Calculated properties

Crystal & Symmetry & Functional & Remark & Energy of mixing from Hf3S2Se2Te2 and Zr3S2Se2Te2 in the C2/m structure [meV/atom] \\
\hline
HfZr$_2$S$_2$Se$_2$Te$_2$ & Cm, monoclinic & PET-OMat-S (machine-learned potential) & doubtful: it includes the strain energy of another functional's geometry & -4.667 \\